DFT results

Task: estimate the r²SCAN result for Y2Ir3Al5 [Cmc21, #36].
Answer: unit cell volume 712.4 Å³, number of formula units Z 4 and volume per atom 17.81 Å³

Task: estimate the MS0 result for SrSn3Se4 [Pm-3m].
Answer: volume of the conventional unit cell 224.7 Å³ and number of atoms in the cell 8

Task: estimate the PBE0 result for sodalite-type Ca4Al6WO16 [I-43m, #217].
Answer: conventional cell volume 823.5 Å³ and number of atoms in the cell 54

Task: estimate the r²SCAN result for Ba5In4Te4S7 [Imm2].
Answer: volume of the conventional unit cell 1294 Å³ and number of formula units Z 2

Q: What does r2SCAN+rVV10 give for AgAuSe2 [C2/m]?
A: The conventional cell volume is 172.1 Å³ and the number of atoms in the cell is 8.

Q: What does r2SCAN+rVV10 give for PdScAlTe5 [P-1, #2]?
A: The unit-cell volume is 457.3 Å³ and the number of formula units Z is 2.

Q: What does EAM (force field) give for CuAl5 [P4/mmm]?
A: The cell volume V (Z = 1) is 95.33 Å³.

Q: What does HSE give for Hf2Pb [I4/mcm, #140]?
A: The unit cell volume is 273.3 Å³, the number of atoms in the cell is 12 and the volume per atom is 22.77 Å³.

Task: estimate the SevenNet-l3i5 (machine-learned potential) result for Zr2TiCo3Cu6 [Cmcm, #63].
Answer: conventional cell volume (Z = 4) 641.9 Å³ and volume per atom 13.37 Å³

Q: What does r²SCAN give for Li4Cu2S3 [P-1, #2]?
A: The cell volume V is 293.2 Å³, the number of atoms in the cell is 18 and the volume per atom is 16.29 Å³.

Task: estimate the PET-MAD-S 1.6 (machine-learned potential) result for BaCaSnAs2 [Cmc21, #36].
Answer: unit cell volume (Z = 4) 610.7 Å³

Task: estimate the r²SCAN result for LaAg2F9 [P4/nbm, #125].
Answer: unit cell volume (24 atoms) 440.6 Å³

Q: What does PET-MAD-S 1.6 (machine-learned potential) give for Hf3Al2 [P42/mnm]?
A: The conventional cell volume (Z = 4) is 389.9 Å³.

Q: What does r²SCAN give for Zr4Co2Ga5 [P2/m, #10]?
A: The volume of the conventional unit cell is 189.9 Å³ and the number of atoms in the cell is 11.

Q: What does GGA-PBE give for Lu2CoRu5B4 [Cmmm, #65]?
A: The volume of the conventional unit cell (24 atoms) is 305.6 Å³.

Task: estimate the r²SCAN result for Ba3Pd3Au2 [Cmcm].
Answer: cell volume 912.0 Å³ and number of formula units Z 4

Task: estimate the GGA-PBEsol result for Ge5Si3 [P3m1].
Answer: unit cell volume 348.5 Å³, number of formula units Z 2 and volume per atom 21.78 Å³

Task: estimate the GGA-PBE result for W2Os [I4/mcm].
Answer: unit cell volume (Z = 4) 196.6 Å³ and volume per atom 16.38 Å³

Task: estimate the PET-OMAD-S (machine-learned potential) result for TaNb2HfC3 [R3m, #160].
Answer: unit cell volume (hexagonal axes, 21 atoms) 265.7 Å³ and volume per atom 12.65 Å³

Task: estimate the PET-OMAD-S+D3(BJ) (machine-learned potential) result for beta-Si3N4 [P63/m].
Answer: volume of the unit cell 145.0 Å³ and number of formula units Z 2

Task: estimate the r2SCAN+U+rVV10 result for Rb3Co2Br8 [R-3m, #166].
Answer: cell volume V (hexagonal axes, Z = 3) 1306 Å³

Task: estimate the r2SCAN+U result for MgVO3 [Pnma, #62].
Answer: conventional cell volume 190.6 Å³ and number of atoms in the cell 20

Task: estimate the PET-OMat-S (machine-learned potential) result for Ru2RhNiAl4 [Pmm2, #25].
Answer: unit cell volume 105.5 Å³, number of atoms in the cell 8 and volume per atom 13.19 Å³

Task: estimate the GGA-PBE result for CsKSiF6 [F-43m].
Answer: conventional cell volume (Z = 4) 698.4 Å³ and volume per atom 19.40 Å³